DFT results

With r2SCAN+rVV10, we obtain for La8S11 (Cmcm) an E_hull of 37 meV atom⁻¹, an atomisation energy per atom of 6.05 eV/atom, a DOS at E_F of 0.14 per eV per atom, a bare electronic specific heat coefficient γ of 6.1 mJ/(mol K²) and a theoretical density of 4.78 g/cm3.
With r2SCAN, we obtain for Ti3O (P-31c) an E_hull of 6 meV atom⁻¹, an atomisation energy per atom of 5.75 eV/atom, a DOS at E_F of 0.53 per eV per atom, a bare electronic specific heat coefficient γ of 4.96 mJ/(mol K²) and a theoretical density of 4.91 g/cm3.
With r2SCAN, we obtain for Ba3In7Ga4 (C2/m) an E_hull of 77 meV atom⁻¹, an atomisation energy per atom of 2.90 eV/atom, a DOS at E_F of 0.39 per eV per atom, a bare electronic specific heat coefficient γ of 12.9 mJ/(mol K²) and a theoretical density of 6.46 g/cm3.
With r2SCAN, we obtain for Pd6Cu2In (C2/m) an E_hull of 43 meV atom⁻¹, an atomisation energy per atom of 4.11 eV/atom, a DOS at E_F of 0.56 per eV per atom, a bare electronic specific heat coefficient γ of 11.97 mJ/(mol K²) and a theoretical density of 11.04 g/cm3.
Calculations on Sr2Ir4AlSi3 (P-4m2) with r2SCAN yield an E_hull of 41 meV atom⁻¹, an atomisation energy per atom of 5.86 eV/atom, a DOS at E_F of 0.37 per eV per atom, a bare electronic specific heat coefficient γ of 8.7 mJ/(mol K²), a theoretical density of 9.85 g/cm3 and a heat of formation with spin-orbit effects included of -0.873 eV/atom.
Calculations on Mg7Pd2Zn2 (C2/m) with r2SCAN yield an E_hull of 11 meV atom⁻¹, an atomisation energy per atom of 2.45 eV/atom, a DOS at E_F of 0.28 per eV per atom, a bare electronic specific heat coefficient γ of 7.2 mJ/(mol K²) and a theoretical density of 4.27 g/cm3.
Calculations on LaSc2Zn6 (P6/mmm) with r2SCAN yield an E_hull of 77 meV atom⁻¹, an atomisation energy per atom of 2.65 eV/atom, a DOS at E_F of 0.60 per eV per atom, a bare electronic specific heat coefficient γ of 12.69 mJ/(mol K²) and a theoretical density of 6.07 g/cm3.
With r2SCAN, we obtain for LaFeAl9 (P63/mmc) an E_hull of 9 meV atom⁻¹, an atomisation energy per atom of 3.98 eV/atom, a DOS at E_F of 0.43 per eV per atom, a bare electronic specific heat coefficient γ of 11.2 mJ/(mol K²) and a theoretical density of 3.78 g/cm3.
Calculations on Pd5GeSi (P4/mmm) with r2SCAN yield an E_hull of 54 meV atom⁻¹, an atomisation energy per atom of 4.67 eV/atom, a DOS at E_F of 0.15 per eV per atom, a bare electronic specific heat coefficient γ of 2.45 mJ/(mol K²) and a theoretical density of 10.04 g/cm3.
Calculations on LaPd2Si3 (I4/mmm) with r2SCAN yield an E_hull of 99 meV atom⁻¹, an atomisation energy per atom of 5.07 eV/atom, a DOS at E_F of 0.47 per eV per atom, a bare electronic specific heat coefficient γ of 6.66 mJ/(mol K²) and a theoretical density of 6.56 g/cm3.
Calculations on Ta3MoFe2 (P4/mmm) with r2SCAN yield an E_hull of 59 meV atom⁻¹, an atomisation energy per atom of 6.54 eV/atom, a DOS at E_F of 0.66 per eV per atom, a bare electronic specific heat coefficient γ of 9.30 mJ/(mol K²), a theoretical density of 13.71 g/cm3 and a heat of formation with spin-orbit effects included of -0.083 eV/atom.
Calculations on Sc2RuSi2 (P4/mbm) with r2SCAN yield an E_hull of 31 meV atom⁻¹, an atomisation energy per atom of 5.64 eV/atom, a DOS at E_F of 0.46 per eV per atom, a bare electronic specific heat coefficient γ of 5.40 mJ/(mol K²) and a theoretical density of 4.98 g/cm3.